Computed values

r²SCAN run on tetragonal YFe2CoC (P4/mmm, tetragonal) finished: average volume per atom = 13.1 Å³/atom
HSE06 run on orthorhombic ZrSc2Pt3In3 (Amm2, orthorhombic) finished: average volume per atom = 19.3 Å³/atom
MS1 run on orthorhombic Sc3TiN4 (Cmmm, orthorhombic) finished: average volume per atom = 11.0 Å³/atom
r2SCAN+SOC run on PdCuSn (I4/mmm) finished: average volume per atom = 16.6 Å³/atom